DFT results

r2SCAN gives YMgCuZn (F-43m) a unscreened plasma energy of free electrons of 5.00 eV, a lowest plasmon of 12.63 eV, a plasmonic quality −ε1/ε2 at 633 nm of 0.72, a sunlight absorbed by an opaque piece of 41 %, a daylight through a 10 nm film of 53 % and a mean interband ε2 from 800 to 2500 nm of 31.
revTPSS predicts that IrPtZn2 (No. 123) has an energy of formation of -0.37 eV/atom.
r2SCAN gives LaSc2N3 (P1) a net moment of 0.00 μB/atom.
r2SCAN gives Mg2Ga (No. 62) a mean Bader charge (Mg) of 1.45 e and a mean Bader charge (Ga) of -2.89 e.